Calculations on tetragonal FeNbO4 (I-4m2) with r2SCAN+U yield a zz component of the Fe electric-field-gradient tensor in its principal axis system of 4.46 ×10²¹ V/m², a quadrupole asymmetry parameter for iron of 0.00, a zz component of the Nb electric-field-gradient tensor in its principal axis system of -4.62 ×10²¹ V/m², a quadrupole asymmetry parameter for niobium of 0.00, a Nb quadrupolar coupling constant C_Q (absolute value) of 35.8 MHz and a highest nuclear quadrupole resonance frequency of niobium of 5.96 MHz. With r2SCAN+rVV10, we obtain for orthorhombic BaCuScTeSe2 (Cmcm) a zz component of the Ba electric-field-gradient tensor in its principal axis system of 2.66 ×10²¹ V/m², a quadrupole asymmetry parameter for barium of 0.06, a Ba quadrupolar coupling constant C_Q (absolute value) of 15.2 MHz, a highest nuclear quadrupole resonance frequency of barium of 7.59 MHz, a zz component of the Cu electric-field-gradient tensor in its principal axis system of 1.32 ×10²¹ V/m² and a quadrupole asymmetry parameter for copper of 0.55.